Crystal & Functional & Remark & Result \\
\hline
amorphous Te0.5Ge0.26As0.19Sn0.05 & r2SCAN with HSE06's shift & a learned potential made the glass; this method failed a lab check: Tauc gap, between like materials & computed E_g (Tauc) 0.492 eV \\
amorphous Ge0.28La0.26Nb0.26Pb0.2O1.8 & r2SCAN with HSE06's shift & a learned potential made the glass & computed E_g (Tauc) 4.121 eV; index of refraction at 633 nm 2.079 \\